Compound & Space group & Functional & Result \\
\hline
Ta2CSb2 & R-3m & r²SCAN+D3(BJ) & length of lattice vector a 3.231 Å; lattice parameter c 32.18 Å \\
Na2UO4 (sodium monouranate) & P2/m & r²SCAN+rVV10 & B_0 43 GPa \\